Crystal & Symmetry & Method & Net moment [μB per atom] \\
\hline
Ce2Te4O11 & C2/c & r²SCAN+U & 0.12 \\
IrZnF6 & R-3 & DFT-HSE06 & 0.12 \\
LiCuIn2S4 & I-4 & r²SCAN+rVV10 & 0.00 \\
TlCsSe2 & I4/mcm & DFT-r2SCAN & 0.00 \\
Mn7CaO12 & Im-3 & r²SCAN+U & 1.35 \\
Ni5Fe7 & P4/mmm & DFT-r2SCAN & 1.92 \\
Co3Fe2Ge & P-3m1 & DFT-r2SCAN & 1.83 \\
AlMn3NbTi & P6_3mc & DFT-r2SCAN & 0.00 \\
Mg7CaLi8P8 & F-43m & r²SCANh & 0.00 \\
Al3Co4V & P4/mmm & DFT-PBEsol & 0.26 \\
Ru5MgSc4 & P4/mmm & DFT-r2SCAN & 0.00 \\
SnAuSc2 & I4/mmm & DFT-r2SCAN & 0.00 \\